Calculated properties

1. Co3InMn2 in #65: PBEsol mass density 9.111 g cm⁻³, average nearest-neighbor distance ⟨dNN⟩ 2.433 angstrom, a-axis length 4.087 angstrom, length of lattice vector b 12.18 angstrom, c-axis lattice parameter 2.940 angstrom, average distance from the In site to its 14 nearest neighbors 2.711 angstrom
2. BiTe2Th3 in #123: r2SCAN+rVV10 mass density 11.04 g cm⁻³, decomposition energy (negative if stable) 14 meV atom⁻¹, E_coh per atom 5.47 eV atom⁻¹, density of states at the Fermi level 0.51 per eV per atom
3. amorphous Si53Na25La12Ca10 oxide: r2SCAN+rVV10 (remark: a learned potential made the glass) ρ 3.155 g cm⁻³, modulus of elasticity in tension 64.4 GPa, mean coordination of the cations 4.99, avg. bond length 2.094 angstrom, energy of formation ΔEf -3.02 eV atom⁻¹
4. GeSi3 in #51: r2SCAN mass density 3.14 g cm⁻³, decomposition energy (negative if stable) 6 meV atom⁻¹, E_coh per atom 4.46 eV atom⁻¹
5. Pb4Se3Te in #160: r2SCAN mass density 6.201 g cm⁻³, average nearest-neighbor distance ⟨dNN⟩ 2.890 angstrom, a-axis length 4.238 angstrom, c-axis lattice parameter 61.63 angstrom, average distance from the Pb site to its 4 nearest neighbors 3.068 angstrom
6. Mn3Ti2Zr3 in #160, no spin: r2SCAN mass density 6.69 g cm⁻³, E_coh per atom 4.42 eV atom⁻¹, density of states at the Fermi level 1.168 per eV per atom
7. AlHf2Nb in #63: r2SCAN mass density 10.26 g cm⁻³, decomposition energy (negative if stable) 25 meV atom⁻¹, E_coh per atom 5.93 eV atom⁻¹, density of states at the Fermi level 0.67 per eV per atom
8. Al31Bi16Sb16Ti in #5: HSEsol mass density 5.34 g cm⁻³, decomposition energy (negative if stable) 45 meV atom⁻¹
9. Y2CoCrO6 in R-3: PBEsol mass density 6.213 g cm⁻³, average nearest-neighbor distance ⟨dNN⟩ 1.966 angstrom, a-axis length 5.366 angstrom, c-axis lattice parameter 12.37 angstrom, average distance from the Y site to its 9 nearest neighbors 2.484 angstrom
10. CrNi3Se4 in #215: r2SCAN mass density 5.76 g cm⁻³
11. Cs9O4Sc in #140: r2SCAN+rVV10 mass density 2.79 g cm⁻³
12. Mo2Te6W in #8: r2SCAN+rVV10 mass density 8.14 g cm⁻³, decomposition energy (negative if stable) 13 meV atom⁻¹, E_coh per atom 4.17 eV atom⁻¹
13. Os2Si2Yb in #139: r2SCAN mass density 12.2 g cm⁻³
14. Bi3DyO13PbSi3 in #173: r2SCAN mass density 7.41 g cm⁻³, decomposition energy (negative if stable) 9 meV atom⁻¹
15. Ga3NTa5 in #193: r2SCAN mass density 13.92 g cm⁻³, E_coh per atom 6.47 eV atom⁻¹, density of states at the Fermi level 0.366 per eV per atom
16. Br2GeSr3 in #71: r2SCAN mass density 4.02 g cm⁻³, decomposition energy (negative if stable) -3 meV atom⁻¹, E_coh per atom 3.54 eV atom⁻¹
17. Al3GaInP6Sc in #143: r2SCAN mass density 3.088 g cm⁻³, average nearest-neighbor distance ⟨dNN⟩ 2.394 angstrom, a-axis length 6.876 angstrom, c-axis lattice parameter 6.517 angstrom, average nearest-neighbor distance around In (CN = 4) 2.532 angstrom, average nearest-neighbor distance around Sc (CN = 4) 2.540 angstrom
18. FeInLa2 in #123: PBEsol mass density 7.492 g cm⁻³, average nearest-neighbor distance ⟨dNN⟩ 3.079 angstrom, a-axis length 3.427 angstrom, c-axis lattice parameter 8.463 angstrom, average distance from the La site to its 13 nearest neighbors 3.306 angstrom
19. Cu2S2SeSn in #36: r2SCAN+rVV10 mass density 5.19 g cm⁻³, decomposition energy (negative if stable) 34 meV atom⁻¹, E_coh per atom 3.80 eV atom⁻¹, density of states at the Fermi level 0.00 per eV per atom
20. PSc2 in #62: r2SCAN mass density 3.59 g cm⁻³
21. CdPbS2 in #160: HSE06 mass density 5.315 g cm⁻³, average nearest-neighbor distance ⟨dNN⟩ 2.641 angstrom, a-axis length 4.209 angstrom, c-axis lattice parameter 46.88 angstrom, average distance from the Pb site to its 4 nearest neighbors 2.858 angstrom
22. Ca2HfO6Zr in #14: r2SCAN mass density 5.79 g cm⁻³, decomposition energy (negative if stable) 0 meV atom⁻¹, E_coh per atom 6.95 eV atom⁻¹
23. BiO5RhZn2 in #63: r2SCAN+rVV10 mass density 8.63 g cm⁻³, decomposition energy (negative if stable) 101 meV atom⁻¹, E_coh per atom 4.17 eV atom⁻¹
24. NiRh2Se4 in #12: r2SCAN mass density 7.48 g cm⁻³, decomposition energy (negative if stable) 49 meV atom⁻¹, E_coh per atom 4.10 eV atom⁻¹, density of states at the Fermi level 0.31 per eV per atom